{"compound": "Nb₂W₃Mo₂", "space_group": "C2/m", "method": "r²SCAN", "imaginary part of the interband dielectric function at 3 eV": 22, "imaginary part of the interband dielectric function at 5 eV": 24}
{"compound": "BaRhBiSb", "space_group": "Cmcm", "method": "r²SCAN+rVV10", "imaginary part of the interband dielectric function at 0.5 eV": 38, "imaginary part of the interband dielectric function at 0.75 eV": 35, "imaginary part of the interband dielectric function at 1 eV": 23, "imaginary part of the interband dielectric function at 1.25 eV": 18, "imaginary part of the interband dielectric function at 1.5 eV": 15, "imaginary part of the interband dielectric function at 2 eV": 15}
{"compound": "Sc₂NbCu", "space_group": "P4/mmm", "method": "r²SCAN", "imaginary part of the interband dielectric function at 0.5 eV": 73, "imaginary part of the interband dielectric function at 0.75 eV": 52, "imaginary part of the interband dielectric function at 1 eV": 43, "imaginary part of the interband dielectric function at 1.25 eV": 38, "imaginary part of the interband dielectric function at 1.5 eV": 24, "imaginary part of the interband dielectric function at 2 eV": 21}
{"compound": "YRh2In", "space_group": "P4/mmm", "method": "r²SCAN", "imaginary part of the interband dielectric function at 0.5 eV": 14, "imaginary part of the interband dielectric function at 0.75 eV": 30, "imaginary part of the interband dielectric function at 1 eV": 48, "imaginary part of the interband dielectric function at 1.25 eV": 50, "imaginary part of the interband dielectric function at 1.5 eV": 28, "imaginary part of the interband dielectric function at 2 eV": 25}
{"compound": "YRu₂RhGa₄", "space_group": "R3̄m", "method": "r²SCAN", "imaginary part of the interband dielectric function at 0.5 eV": 29, "imaginary part of the interband dielectric function at 0.75 eV": 36, "imaginary part of the interband dielectric function at 1 eV": 28, "imaginary part of the interband dielectric function at 1.25 eV": 26, "imaginary part of the interband dielectric function at 1.5 eV": 24, "imaginary part of the interband dielectric function at 2 eV": 21}
{"compound": "Zn₅Ga₂Al₂", "space_group": "Imma", "method": "r²SCAN", "imaginary part of the interband dielectric function at 3 eV": 9.1, "imaginary part of the interband dielectric function at 5 eV": 1.7}
{"compound": "La₃HfP₅", "space_group": "P6₃/mcm", "method": "r²SCAN", "imaginary part of the interband dielectric function at 3 eV": 14, "imaginary part of the interband dielectric function at 5 eV": 11}
{"compound": "Ba2Au3Zn4In", "space_group": "P-4m2", "method": "r²SCAN", "imaginary part of the interband dielectric function at 3 eV": 7.1, "imaginary part of the interband dielectric function at 5 eV": 6.1}
{"compound": "Sr₂Pt₄Al₃Si", "space_group": "P4̄m2", "method": "r²SCAN", "imaginary part of the interband dielectric function at 0.5 eV": 90, "imaginary part of the interband dielectric function at 0.75 eV": 44, "imaginary part of the interband dielectric function at 1 eV": 32, "imaginary part of the interband dielectric function at 1.25 eV": 27, "imaginary part of the interband dielectric function at 1.5 eV": 17, "imaginary part of the interband dielectric function at 2 eV": 14}
{"compound": "Ta₂AuC", "space_group": "P6₃/mmc", "method": "r²SCAN", "imaginary part of the interband dielectric function at 3 eV": 18, "imaginary part of the interband dielectric function at 5 eV": 9.1}
{"compound": "La₂Cu₂P₃", "space_group": "C2/m", "method": "r²SCAN", "imaginary part of the interband dielectric function at 3 eV": 12, "imaginary part of the interband dielectric function at 5 eV": 9.0}
{"compound": "Sc₂TiGaC", "space_group": "P4/mmm", "method": "r²SCAN", "imaginary part of the interband dielectric function at 0.5 eV": 0.50, "imaginary part of the interband dielectric function at 0.75 eV": 1.2, "imaginary part of the interband dielectric function at 1 eV": 6.0, "imaginary part of the interband dielectric function at 1.25 eV": 14, "imaginary part of the interband dielectric function at 1.5 eV": 17, "imaginary part of the interband dielectric function at 2 eV": 21}
{"compound": "FeNiPt₄", "space_group": "Cmmm", "method": "r²SCAN", "imaginary part of the interband dielectric function at 3 eV": 13, "imaginary part of the interband dielectric function at 5 eV": 6.1}
{"compound": "MgHf₂Ir₃", "space_group": "P4/mmm", "method": "r²SCAN", "imaginary part of the interband dielectric function at 3 eV": 15, "imaginary part of the interband dielectric function at 5 eV": 13}
{"compound": "IrCu3", "space_group": "P4/nmm", "method": "r²SCAN", "imaginary part of the interband dielectric function at 3 eV": 11, "imaginary part of the interband dielectric function at 5 eV": 5.8}
{"compound": "Ta₃Nb₂Mo", "space_group": "P2₁/m", "method": "r²SCAN", "imaginary part of the interband dielectric function at 0.5 eV": 155, "imaginary part of the interband dielectric function at 0.75 eV": 77, "imaginary part of the interband dielectric function at 1 eV": 33, "imaginary part of the interband dielectric function at 1.25 eV": 20, "imaginary part of the interband dielectric function at 1.5 eV": 16, "imaginary part of the interband dielectric function at 2 eV": 18}